DFT results

trigonal Mg2SrN2 (P-3m1) / r2SCAN+rVV10 / crystallographic density Dx 3.83 g/cc / E_compound − E_competing phases -42 meV/atom / energy of cohesion 3.96 eV atom⁻¹
β-silver aluminate / r2SCAN meta-GGA / crystallographic density Dx 5.44 g/cc / E_compound − E_competing phases 83 meV/atom / energy of cohesion 5.14 eV atom⁻¹
orthorhombic Rb2MoO6Se (Pnma) / r2SCAN+U / crystallographic density Dx 4.20 g/cc / E_compound − E_competing phases -16 meV/atom
tetragonal AgTi (P4/nmm) / DFT (PBEsol) / crystallographic density Dx 7.880 g/cc / mean distance to the closest neighbouring atom 2.752 Å / lattice constant a 3.226 Å / length of lattice vector c 6.307 Å / mean bond length between the Ag site and its 14 nearest neighbours 2.959 Å; vs measured: a = 4.11 Å (tP4)
hexagonal YPrCl6 (P-6) / r2SCAN meta-GGA / crystallographic density Dx 3.66 g/cc / E_compound − E_competing phases 17 meV/atom
rhombohedral Mn3OC2N4 (R-3m) / r2SCAN meta-GGA / maximum magnetic moment on an individual atom 4.15 μB / μ_0M_s 0.00 T / FM stabilisation energy against the most favourable competing order -120 meV per magnetic atom
monoclinic VNbCaO6 (Cm) / r2SCAN meta-GGA / magnetic moment 0.00 μB/atom
monoclinic TiPdF8 (C2) / r2SCAN+rVV10 / enthalpy of formation -2.51 eV atom⁻¹
CsCl-type RuTa / r2SCAN meta-GGA / crystallographic density Dx 14.84 g/cc / energy of cohesion 7.46 eV atom⁻¹ / electronic density of states at the Fermi level N(EF) 0.99 per eV per atom; vs measured: RuTa (L1_0, P4/mmm): density = 14.83 g/cm³
B2 LiAg / PBE+D3(BJ) / density of states N(E) averaged over approximately EF ± 0.2 eV 0.288 states/eV per atom / average electron speed at the Fermi level 8.900 10⁵ m/s / Hill shear modulus 20.23 GPa / Young's modulus (Voigt–Reuss–Hill average) 53.94 GPa / C11 64.14 GPa / C12 48.90 GPa
monoclinic Al2GaP2Sb (Cm) / DFT (PBEsol) (remark: without LO-TO splitting) / highest Γ-point phonon frequency 434 1/cm
trigonal AlB5N6 (P3m1), uniaxial strain ε = -2% along [1-100] / HSE06@PBE / theoretical bandgap 4.43 eV
orthorhombic Tl2TeSe2 (Imm2) / r2SCAN+rVV10 / enthalpy of formation -0.29 eV atom⁻¹
SrNiPbSn (Cmcm) / DFT (PBE) / crystallographic density Dx 7.51 g/cc / E_compound − E_competing phases 28 meV/atom / energy of cohesion 3.51 eV atom⁻¹ / electronic density of states at the Fermi level N(EF) 0.58 per eV per atom
rhombohedral Ga2In3AgO8 (R-3m), temperature: 300 / Boltzmann equation in PET-MAD, on a structure that the potential relaxed and DFT didn't / wave-like tunneling fraction of κL at 300 K from the Boltzmann transport equation with a machine learning potential 3 % / four-phonon scattering rate normalized to the total rate for heat-carrying phonons at 300 K (BTE with MLP force constants) 7 % / Λ at κ_cum/κL = 0.5 (MLP-based phonon BTE, 300 K) 42.4 nm
TiNbCAs (P4/mmm) / MACE-MPA-0 (machine-learned potential) / bulk modulus 196 GPa
tetragonal Y8Ge5C2 (I-4) / r2SCAN, from the Fermi surface / average unscreened plasma frequency 1.78 eV
MgPd5Se (P4/mmm) / r2SCAN meta-GGA / enthalpy of formation -0.43 eV atom⁻¹
trigonal CoNi2K2F9 (P3m1) / r2SCAN meta-GGA / volume 12.7 Å³/atom
GaAl2P2As (P3m1), +2% biaxial strain in the (0001) plane / DFT (PBEsol) / lowest zone-centre optic mode frequency (negative when imaginary) 69.43 1/cm / orientation-averaged phonon thermal conductivity at 300 K 34.03 W m⁻¹ K⁻¹ / in-plane (⊥ c) lattice thermal conductivity at 300 K 38.10 W m⁻¹ K⁻¹ / lattice thermal conductivity κL along c at 300 K 25.90 W m⁻¹ K⁻¹ / mean phonon thermal conductivity κph at 300 K, excluding phonon-isotope scattering 34.45 W m⁻¹ K⁻¹
cubic ZnAg2Br4 (Fd-3m) / r2SCAN+rVV10 / volume 26.0 Å³/atom
tetragonal rubidium tetrafluoroferrate(III) (I41/a) / r2SCAN+U / crystallographic density Dx 3.40 g/cc / E_compound − E_competing phases 85 meV/atom
tetragonal CdAu2Pd (P4/mmm) / r2SCAN meta-GGA / phonon-limited resistivity along the most conductive direction at 300 K 3.45 micro-ohm cm / ρ_max/ρ_min over crystal directions 2.52 / phonon contribution to the resistivity at 77 K (Ziman formula, r2SCAN meta-GGA) 0.89 micro-ohm cm / r2SCAN relative temperature coefficient of the electron-phonon resistivity, d(ln ρ)/dT, at 300 K 0.34 % per K / Drude relaxation time at 300 K (r2SCAN) 29.5 fs / r2SCAN plasma frequency 6.20 eV
tetragonal BeFe (P4/mmm) / r2SCAN meta-GGA / maximum magnetic moment on an individual atom 2.38 μB / unsigned degree of spin polarisation at EF 48 % / FM stabilisation energy against the most favourable competing order 58 meV per magnetic atom
monoclinic OsSbSe (P21/c) / r2SCAN meta-GGA / highest hole effective mass in any crystal direction 1.93 m_0 / splitting between the top two valence bands at the VBM 0.34 eV / smallest vertical gap to the next band up among states near the conduction band edge 0.20 eV / smallest separation ΔE_min to the next band for near-edge hole states 0.00 eV / heaviest directional mass among electrons and holes 3.44 m_0
HfWRuC (P-6m2), on the lattice of HfWAlC / r2SCAN meta-GGA / mean distance to the closest neighbouring atom 2.355 Å / mean bond length between the Ru site and its 12 nearest neighbours 2.967 Å
ThCr2Si2-type Co2ScSi2 / r2SCAN+rVV10 / highest ⁴⁵Sc NQR frequency 1.15 MHz
hexagonal Ga2Ta (P6/mmm) / PET-OMAD-S (machine-learned potential) / lowest zone-centre optic mode frequency (negative when imaginary) 79.12 1/cm
wakefieldite (yttrium orthovanadate), (110) surface plane, 7.5 Å thick film / WC / surface formation energy 0.87 J m⁻²
1T-niobium ditelluride (P-3m1), biaxially strained by +3% in the (0001) plane, cell otherwise fixed / vdW-DF-C09 / lowest zone-centre optic mode frequency (negative when imaginary) 106.0 1/cm
tetragonal Sn3Pt2NiMg3 (I-4m2) / DFT-LDA / enthalpy of formation -0.57 eV atom⁻¹
tetragonal ZrBaN2 (P4/nmm) / HSE06 hybrid DFT / magnetic moment 0.00 μB/atom